Simulation summary

MgMn4CoNi4 (space group Amm2, No. 38) by r2SCAN => conventional cell volume 248.4 Å³, number of formula units Z 2, volume per atom 12.42 Å³
Ca2YbBe3Si3 (space group P-6m2) by r2SCAN => unit cell volume (9 atoms) 167.0 Å³